First-principles data

ordered Cd0.5Hg0.25Zn0.25S (P3m1, #156)
functional: DFT (PBEsol)
volume of the unit cell (8 atoms): 187.4 Å³
volume per atom: 23.42 Å³

ordered Ba0.5Ca0.5F2 (R-3m, #166)
functional: DFT (PBEsol)
unit cell volume (hexagonal axes): 294.8 Å³
number of atoms in the cell: 18

Ag2 Au3 (Immm, #71)
functional: SevenNet-0 (machine-learned potential)
cell volume (Z = 2): 180.8 Å³
volume per atom: 18.08 Å³

GeTiO4 (P321)
functional: DFT (PBEsol)
cell volume: 232.8 Å³
number of atoms in the cell: 12

Cd1 Li2 S4 U1 (P2/m, #10)
functional: r2SCAN meta-GGA
volume of the unit cell: 160.3 Å³
number of atoms in the cell: 8

Au2 Y1 (P6/mmm, #191)
functional: r2SCAN meta-GGA
cell volume: 64.95 Å³
number of atoms in the cell: 3

Bi1 Mg4 O12 P2 Sb1 (Amm2, #38)
functional: DFT (PBEsol)
volume of the unit cell: 488.3 Å³
number of formula units Z: 2

Ta3 W5 (P4/mmm, #123)
functional: HSE06 hybrid DFT
cell volume (Z = 1): 132.1 Å³
volume per atom: 16.51 Å³

ordered Cd0.5Zn0.5S (P-4m2, #115)
functional: DFT (PBEsol)
unit cell volume (4 atoms): 87.48 Å³
volume per atom: 21.87 Å³

Ba1 O6 Pd1 Sr1 Zr1 (F-43m, #216)
functional: MACE-MPA-0+D3(BJ) (machine-learned potential)
unit-cell volume (Z = 4): 547.3 Å³

Cu2 K1 Rb1 Te4 Zr1 (P2, #3)
functional: SG4
unit cell volume: 269.7 Å³
number of formula units Z: 1

Ba1 Sr1 (Pmmn, #59)
functional: DFT (PBEsol)
unit cell volume: 219.6 Å³
number of formula units Z: 2
volume per atom: 54.90 Å³